AgPSe (Pnma) by DFT-r2SCAN -> volume of the unit cell (12 atoms) 273.7 Å³
rhombohedral In₅Al₃P₄Sb₄ (R3m, no. 160) by DFT (LDA) -> volume of the unit cell (hexagonal axes) 1303 Å³, number of formula units Z 3
tetragonal K₄NaCuO₂S (P4/mmm, no. 123) by r²SCAN+rVV10 -> volume of the unit cell 222.4 Å³, number of formula units Z 1
monoclinic AlWO₄ (C2/m, no. 12) by DFT-HSE06 -> volume of the unit cell (24 atoms) 236.2 Å³
Lu2HfS5 (Cmcm) by DFT-r2SCAN -> volume of the unit cell 818.6 Å³, number of formula units Z 4, volume per atom 25.58 Å³
orthorhombic LaAu₄Al (Cmmm, no. 65) by DFT-r2SCAN -> volume of the unit cell 245.2 Å³, number of formula units Z 2
hexagonal Th₂PtSi₃ (P6/mmm, no. 191) by DFT-r2SCAN -> volume of the unit cell (12 atoms) 251.5 Å³
Cs4GeSi2Te6 (P1) by DFT-r2SCAN -> volume of the unit cell (13 atoms) 569.5 Å³
hexagonal TaW₂ (P6₃/mmc, no. 194) by DFT-HSE06 -> volume of the unit cell 207.3 Å³, number of atoms in the cell 12
ferroelectric LiTaO₃ by RPBE -> volume of the unit cell (hexagonal axes) 335.1 Å³, number of formula units Z 6, volume per atom 11.17 Å³
In5Al3As4Sb4 (R3m) by r²SCAN+D4 -> volume of the unit cell (hexagonal axes) 1405 Å³, number of formula units Z 3
Ni2AsTe2 (P63mc) by DFT-r2SCAN -> volume of the unit cell 815.2 Å³, number of atoms in the cell 40
rhombohedral PbHfO₃ (R3c, no. 161) by DFT-r2SCAN -> volume of the unit cell (hexagonal axes, 30 atoms) 427.2 Å³
SrBi2O6 (P-31m) by PBE+D3 -> volume of the unit cell (9 atoms) 145.4 Å³
rhombohedral Hg₄SnS₄Te (R3m, no. 160) by rev-vdW-DF2 -> volume of the unit cell (hexagonal axes, Z = 3) 710.6 Å³
trigonal Sc₂CuAl₃ (P3m1, no. 156) by DFT-r2SCAN -> volume of the unit cell (Z = 1) 105.8 Å³